hexagonal BN, Si interstitial defect by HSE06 => (2-/-) thermodynamic transition level above the valence band edge 4.74 eV, (2-/-) thermodynamic transition level below the conduction band edge 0.78 eV
wurtzite AlN, Si–Si complex (Si<sub>Al</sub>–Si<sub>Al</sub>) by r²SCAN (remark: at or just beyond a band edge in HSE06) => (2-/0) thermodynamic transition level above the valence band edge 5.13 eV
zinc blende InP in F-43m, no. 216, Cu substituting for In by DD-RSH-CAM (remark: further charges may be stable) => (2-/-) thermodynamic transition level above the valence band edge 1.23 eV, (2-/-) thermodynamic transition level below the conduction band edge 0.23 eV
SnGeTe2 in R3m, Ho on Sn's site by HSE06 (remark: further charges may be stable; 4f levels left out) => (0/+) thermodynamic transition level above the valence band edge 0.28 eV, (0/+) thermodynamic transition level below the conduction band edge 0.00 eV
cubic Dy<sub>2</sub>O<sub>3</sub>, Mo interstitial defect by HSE06 (remark: further charges may be stable; 4f levels left out) => (5+/6+) thermodynamic transition level above the valence band edge 0.39 eV, (5+/6+) thermodynamic transition level below the conduction band edge 5.09 eV, (4+/5+) thermodynamic transition level above the valence band edge 1.10 eV, (4+/5+) thermodynamic transition level below the conduction band edge 4.39 eV, (3+/4+) thermodynamic transition level above the valence band edge 1.29 eV, (3+/4+) thermodynamic transition level below the conduction band edge 4.19 eV
Ho2Si4CN6 in P21/c, Si vacancy, site 4e at 0.18 0.23 0.66 by HSE06 (remark: 4f levels left out) => (2+/4+) thermodynamic transition level above the valence band edge 0.64 eV, (2+/4+) thermodynamic transition level below the conduction band edge 3.78 eV, (3-/2+) thermodynamic transition level above the valence band edge 2.37 eV, (3-/2+) thermodynamic transition level below the conduction band edge 2.05 eV, (4-/3-) thermodynamic transition level above the valence band edge 2.40 eV, (4-/3-) thermodynamic transition level below the conduction band edge 2.03 eV
ordered InAs<sub>0.5</sub>P<sub>0.5</sub> in P-4m2, no. 115, Mg substituting for In by HSE06 => (-/0) thermodynamic transition level above the valence band edge 0.02 eV, (-/0) thermodynamic transition level below the conduction band edge 0.86 eV
BaPt<sub>2</sub>P<sub>3</sub> in P2<sub>1</sub>/c, no. 14, missing Ba atom by r²SCAN with HSE06 band edges (remark: further charges may be stable) => (0/2+) thermodynamic transition level above the valence band edge 0.33 eV, (0/2+) thermodynamic transition level below the conduction band edge 0.14 eV
polar orthorhombic HfO<sub>2</sub> in Pca2<sub>1</sub>, no. 29, H–vacancy complex (H<sub>i</sub>–v<sub>Hf</sub>) by r²SCAN (remark: the host may rearrange around v_Hf–H_i(+1); the host may rearrange around v_Hf–H_i(0)) => (0/+) thermodynamic transition level above the valence band edge 0.48 eV
K4SnO4 in P-1, interstitial K by HSE06 => (0/+) thermodynamic transition level above the valence band edge 3.89 eV, (0/+) thermodynamic transition level below the conduction band edge 0.12 eV
BaCN<sub>2</sub> in R-3c, no. 167, missing Ba atom by r²SCAN with HSE06 band edges (remark: further charges may be stable; By its imaginary polar vibration the perfect crystal would distort at 0 K, and these numbers are for the undistorted form) => (2-/-) thermodynamic transition level above the valence band edge 1.55 eV, (2-/-) thermodynamic transition level below the conduction band edge 1.74 eV
TiAs<sub>2</sub>O<sub>7</sub> in C2/c, no. 15, As-on-Ti antisite by r²SCAN with HSE06 band edges (remark: further charges may be stable) => (-/+) thermodynamic transition level above the valence band edge 3.27 eV, (-/+) thermodynamic transition level below the conduction band edge 1.31 eV
ordered Hg<sub>0.25</sub>Cd<sub>0.75</sub>Cl<sub>2</sub> in R-3m, no. 166, Cl interstitial by r²SCAN+rVV10 with HSE06 band edges => (0/+) thermodynamic transition level above the valence band edge 1.77 eV, (0/+) thermodynamic transition level below the conduction band edge 2.01 eV, (-/0) thermodynamic transition level above the valence band edge 2.04 eV, (-/0) thermodynamic transition level below the conduction band edge 1.74 eV
CuAu-ordered Ga<sub>0.5</sub>Al<sub>0.5</sub>N in P-4m2, no. 115, Si substituting for Al by DD-RSH-CAM => (0/+) thermodynamic transition level above the valence band edge 4.75 eV, (0/+) thermodynamic transition level below the conduction band edge 0.05 eV
beta-Si<sub>3</sub>N<sub>4</sub>, P–Mg complex (P<sub>Si</sub>–Mg<sub>Si</sub>) by r²SCAN => (-/0) thermodynamic transition level above the valence band edge 0.40 eV, (3-/-) thermodynamic transition level above the valence band edge 4.28 eV
CsSnSe<sub>3</sub> in P-1, no. 2, P substituting for Se, Wyckoff site 2i, x = 0.19, y = 0.62, z = 0.61 by r²SCAN+rVV10 with HSE06 band edges => (0/+) thermodynamic transition level above the valence band edge 0.91 eV, (0/+) thermodynamic transition level below the conduction band edge 0.98 eV, (-/0) thermodynamic transition level above the valence band edge 1.39 eV, (-/0) thermodynamic transition level below the conduction band edge 0.51 eV
SrThBr<sub>6</sub> in Pmma, no. 51, Sr-on-Th antisite by r²SCAN+rVV10 with HSE06 band edges (remark: further charges may be stable) => (2-/-) thermodynamic transition level above the valence band edge 1.15 eV, (2-/-) thermodynamic transition level below the conduction band edge 2.66 eV
Cu2HgSiTe3S in Cm, Cu vacancy by HSE06 => (-/0) thermodynamic transition level above the valence band edge 0.02 eV, (-/0) thermodynamic transition level below the conduction band edge 0.77 eV
Ba<sub>3</sub>As<sub>2</sub>P<sub>4</sub>O<sub>16</sub> in C2/c, no. 15, missing O atom, 8f site at (0.18, 0.16, 0.46) by HSE06 (remark: further charges may be stable) => (+/2+) thermodynamic transition level above the valence band edge 2.81 eV, (+/2+) thermodynamic transition level below the conduction band edge 3.36 eV, (0/+) thermodynamic transition level above the valence band edge 2.89 eV, (0/+) thermodynamic transition level below the conduction band edge 3.28 eV
Pt2SnS6 in C2/m, S on Sn's site by HSE06 (remark: further charges may be stable) => (0/+) thermodynamic transition level above the valence band edge 0.43 eV, (0/+) thermodynamic transition level below the conduction band edge 1.49 eV
CuAl3P2Se2 in P-4m2, P on Se's site by r²SCAN with HSE06 band edges => (-/0) thermodynamic transition level above the valence band edge 0.43 eV, (-/0) thermodynamic transition level below the conduction band edge 1.48 eV
Ba<sub>3</sub>Ti<sub>2</sub>O<sub>7</sub> in Fmm2, no. 42, missing Ti atom by r²SCAN with HSE06 band edges (remark: further charges may be stable) => (0/2+) thermodynamic transition level above the valence band edge 0.99 eV, (0/2+) thermodynamic transition level below the conduction band edge 2.88 eV, (4-/3-) thermodynamic transition level above the valence band edge 1.70 eV, (4-/3-) thermodynamic transition level below the conduction band edge 2.17 eV
2H-MoSeS, missing S atom by DD-RSH-CAM => (-/0) thermodynamic transition level above the valence band edge 0.91 eV, (-/0) thermodynamic transition level below the conduction band edge 0.43 eV
Hf<sub>2</sub>TeS<sub>6</sub> in C2/m, no. 12, missing S atom, Wyckoff site 4i, x = 0.49, y = 0, z = 0.74 by r²SCAN+rVV10 with HSE06 band edges => (0/2+) thermodynamic transition level above the valence band edge 0.62 eV, (0/2+) thermodynamic transition level below the conduction band edge 1.13 eV, (-/0) thermodynamic transition level above the valence band edge 1.34 eV, (-/0) thermodynamic transition level below the conduction band edge 0.42 eV, (2-/-) thermodynamic transition level above the valence band edge 1.40 eV, (2-/-) thermodynamic transition level below the conduction band edge 0.35 eV
tetragonal BaWO<sub>4</sub>, Nb substituting for W by r²SCAN with HSE06 band edges (remark: further charges may be stable) => (-/0) thermodynamic transition level above the valence band edge 1.88 eV, (-/0) thermodynamic transition level below the conduction band edge 4.44 eV
BaSn<sub>2</sub>O<sub>3</sub> in C2/c, no. 15, K substituting for Ba by DD-RSH-CAM => (-/0) thermodynamic transition level above the valence band edge 0.04 eV, (-/0) thermodynamic transition level below the conduction band edge 2.07 eV
La2ScAlO6 in P21/c, O vacancy, site 4e at 0.19 0.01 0.26 by r²SCAN with HSE06 band edges => (+/2+) thermodynamic transition level above the valence band edge 3.25 eV, (+/2+) thermodynamic transition level below the conduction band edge 2.66 eV, (0/+) thermodynamic transition level above the valence band edge 4.09 eV, (0/+) thermodynamic transition level below the conduction band edge 1.82 eV, (-/0) thermodynamic transition level above the valence band edge 5.45 eV, (-/0) thermodynamic transition level below the conduction band edge 0.46 eV
alpha-quartz SiO<sub>2</sub>, Na–C complex (Na<sub>i</sub>–C<sub>Si</sub>) by PBE0 (remark: the host may rearrange around C_Si–Na_i(-1); the host may rearrange around C_Si–Na_i(-2); some electrons of C_Si–Na_i(-2) may be the host's own; C_Si–Na_i can rearrange into a lower defect) => (2-/-) thermodynamic transition level above the valence band edge 7.74 eV
V<sub>2</sub>O<sub>3</sub>(SeO<sub>4</sub>)<sub>2</sub> in C2/c, no. 15, Mo substituting for vanadium by r²SCAN with HSE06 band edges => (0/+) thermodynamic transition level above the valence band edge 2.85 eV, (0/+) thermodynamic transition level below the conduction band edge 0.89 eV, (-/0) thermodynamic transition level above the valence band edge 3.34 eV
rhombohedral BaTiO3 in R3m, La on Ti's site by r²SCAN with HSE06 band edges (remark: further charges may be stable) => (-/0) thermodynamic transition level above the valence band edge 0.55 eV, (-/0) thermodynamic transition level below the conduction band edge 3.41 eV
ordered Hg<sub>0.5</sub>Cd<sub>0.5</sub>Te in Pmn2<sub>1</sub>, no. 31, Te-on-Hg antisite by r²SCAN+rVV10 with HSE06 band edges => (+/2+) thermodynamic transition level above the valence band edge 0.00 eV, (+/2+) thermodynamic transition level below the conduction band edge 0.72 eV, (0/+) thermodynamic transition level above the valence band edge 0.14 eV, (0/+) thermodynamic transition level below the conduction band edge 0.58 eV
AgAlTe2 in I-42d, Al on Te's site by r²SCAN+rVV10 with HSE06 band edges => (0/+) thermodynamic transition level above the valence band edge 0.55 eV, (0/+) thermodynamic transition level below the conduction band edge 1.57 eV, (-/0) thermodynamic transition level above the valence band edge 0.99 eV, (-/0) thermodynamic transition level below the conduction band edge 1.12 eV, (2-/-) thermodynamic transition level above the valence band edge 2.10 eV, (2-/-) thermodynamic transition level below the conduction band edge 0.02 eV